{"formula": "Ba3Te4O11", "sg": "P-1", "xc": "r²SCAN", "S_vib at 50 K [J/(mol K)]": 72, "S_vib at 100 K [J/(mol K)]": 187, "S_vib at 200 K [J/(mol K)]": 373, "S_vib at 298 K [J/(mol K)]": 509, "S_vib at 600 K [J/(mol K)]": 788, "S_vib at 1000 K [J/(mol K)]": 1010}
{"formula": "KNaTe", "sg": "Pnma", "xc": "r2SCAN+rVV10", "S_vib at 50 K [J/(mol K)]": 21.6, "S_vib at 100 K [J/(mol K)]": 55.8, "S_vib at 200 K [J/(mol K)]": 101.7, "S_vib at 298 K [J/(mol K)]": 130.5, "S_vib at 600 K [J/(mol K)]": 182.1, "S_vib at 1000 K [J/(mol K)]": 219.9}
{"formula": "K2MgZn2Se4", "sg": "C2/m", "xc": "r2SCAN+rVV10", "S_vib at 50 K [J/(mol K)]": 48.6, "S_vib at 100 K [J/(mol K)]": 135.9, "S_vib at 200 K [J/(mol K)]": 265.5, "S_vib at 298 K [J/(mol K)]": 350.1, "S_vib at 600 K [J/(mol K)]": 503.1, "S_vib at 1000 K [J/(mol K)]": 617.4}
{"formula": "La3Os2O10", "sg": "C2/m", "xc": "r²SCAN", "S_vib at 50 K [J/(mol K)]": 28, "S_vib at 100 K [J/(mol K)]": 93, "S_vib at 200 K [J/(mol K)]": 219, "S_vib at 298 K [J/(mol K)]": 326, "S_vib at 600 K [J/(mol K)]": 554, "S_vib at 1000 K [J/(mol K)]": 736}
{"formula": "K2Fe(SO4)F3", "sg": "Pbcn", "xc": "r2SCAN+U", "S_vib at 50 K [J/(mol K)]": 30, "S_vib at 100 K [J/(mol K)]": 88, "S_vib at 200 K [J/(mol K)]": 190, "S_vib at 298 K [J/(mol K)]": 267, "S_vib at 600 K [J/(mol K)]": 429, "S_vib at 1000 K [J/(mol K)]": 561}
{"formula": "NbNiSi", "sg": "Pnma", "xc": "r²SCAN", "S_vib at 50 K [J/(mol K)]": 3.3, "S_vib at 100 K [J/(mol K)]": 17.1, "S_vib at 200 K [J/(mol K)]": 48.6, "S_vib at 298 K [J/(mol K)]": 73.2, "S_vib at 600 K [J/(mol K)]": 121.8, "S_vib at 1000 K [J/(mol K)]": 159.0}
{"formula": "BaCaFe4O7", "sg": "Cc", "xc": "r2SCAN+U", "S_vib at 50 K [J/(mol K)]": 31, "S_vib at 100 K [J/(mol K)]": 95, "S_vib at 200 K [J/(mol K)]": 216, "S_vib at 298 K [J/(mol K)]": 312, "S_vib at 600 K [J/(mol K)]": 514, "S_vib at 1000 K [J/(mol K)]": 672}
{"formula": "TaVO5", "sg": "P4/n", "xc": "r²SCAN", "S_vib at 50 K [J/(mol K)]": 10.5, "S_vib at 100 K [J/(mol K)]": 35.7, "S_vib at 200 K [J/(mol K)]": 90.3, "S_vib at 298 K [J/(mol K)]": 136.5, "S_vib at 600 K [J/(mol K)]": 237.3, "S_vib at 1000 K [J/(mol K)]": 321.3}
{"formula": "Sr2Al2GeO7", "sg": "P21", "xc": "r²SCAN", "S_vib at 50 K [J/(mol K)]": 16, "S_vib at 100 K [J/(mol K)]": 59, "S_vib at 200 K [J/(mol K)]": 151, "S_vib at 298 K [J/(mol K)]": 229, "S_vib at 600 K [J/(mol K)]": 402, "S_vib at 1000 K [J/(mol K)]": 546}
{"formula": "MgB2O4", "sg": "Pbcn", "xc": "r²SCAN", "S_vib at 50 K [J/(mol K)]": 4.9, "S_vib at 100 K [J/(mol K)]": 19.6, "S_vib at 200 K [J/(mol K)]": 56.7, "S_vib at 298 K [J/(mol K)]": 91.0, "S_vib at 600 K [J/(mol K)]": 175.7, "S_vib at 1000 K [J/(mol K)]": 252.7}
{"formula": "Ba2(CN2)Cl2", "sg": "C2/m", "xc": "r2SCAN+rVV10", "S_vib at 50 K [J/(mol K)]": 29.4, "S_vib at 100 K [J/(mol K)]": 81.2, "S_vib at 200 K [J/(mol K)]": 161.7, "S_vib at 298 K [J/(mol K)]": 216.3, "S_vib at 600 K [J/(mol K)]": 322.0, "S_vib at 1000 K [J/(mol K)]": 405.3}
{"formula": "BaGa2SiSe6", "sg": "P1", "xc": "r2SCAN+rVV10", "S_vib at 50 K [J/(mol K)]": 61, "S_vib at 100 K [J/(mol K)]": 151, "S_vib at 200 K [J/(mol K)]": 284, "S_vib at 298 K [J/(mol K)]": 374, "S_vib at 600 K [J/(mol K)]": 541, "S_vib at 1000 K [J/(mol K)]": 667}
{"formula": "potassium lutetium sulfide (KLuS2)", "sg": "R-3m", "xc": "r²SCAN", "S_vib at 50 K [J/(mol K)]": 13.6, "S_vib at 100 K [J/(mol K)]": 44.0, "S_vib at 200 K [J/(mol K)]": 96.4, "S_vib at 298 K [J/(mol K)]": 132.4, "S_vib at 600 K [J/(mol K)]": 199.6, "S_vib at 1000 K [J/(mol K)]": 250.0}
{"formula": "PdH2S4O14", "sg": "P21/c", "xc": "r2SCAN+rVV10", "S_vib at 50 K [J/(mol K)]": 40, "S_vib at 100 K [J/(mol K)]": 109, "S_vib at 200 K [J/(mol K)]": 237, "S_vib at 298 K [J/(mol K)]": 346, "S_vib at 600 K [J/(mol K)]": 605, "S_vib at 1000 K [J/(mol K)]": 836}
{"formula": "La3Ga3Al2SnO14", "sg": "P321", "xc": "r²SCAN", "S_vib at 50 K [J/(mol K)]": 39, "S_vib at 100 K [J/(mol K)]": 129, "S_vib at 200 K [J/(mol K)]": 313, "S_vib at 298 K [J/(mol K)]": 467, "S_vib at 600 K [J/(mol K)]": 807, "S_vib at 1000 K [J/(mol K)]": 1083}
{"formula": "Ca2HfWO6", "sg": "P21/c", "xc": "r2SCAN+U", "S_vib at 50 K [J/(mol K)]": 12, "S_vib at 100 K [J/(mol K)]": 50, "S_vib at 200 K [J/(mol K)]": 137, "S_vib at 298 K [J/(mol K)]": 210, "S_vib at 600 K [J/(mol K)]": 363, "S_vib at 1000 K [J/(mol K)]": 485}